DFT results

1. FeCo3 (Pm-3m), (111) surface: RPBE E_ads(H) from RPBE -0.52 eV, E_ads(N) from RPBE -0.44 eV, ΔE_H* − ΔE_N* (RPBE) -0.078 eV
2. Er₂CuAl(110) surface (P4/mmm): RPBE E_ads(H) from RPBE -0.67 eV
3. SnTe₃(001) surface (P4/mmm): RPBE E_ads(H) from RPBE 0.34 eV, E_ads of OH (RPBE) 0.63 eV, ΔE_H* − ΔE_OH* from RPBE -0.29 eV
4. Ni₂Cu₂Zn₃Ge(01-18) surface (R-3m): RPBE (remark: relaxed again to a volume 9% larger than its try's) E_ads(H) from RPBE -0.09 eV
5. HoCo₂In(001) surface (Pmma): RPBE E_ads(H) from RPBE -0.29 eV, E_ads(N) from RPBE -0.28 eV, ΔE_H* − ΔE_N* (RPBE) -0.02 eV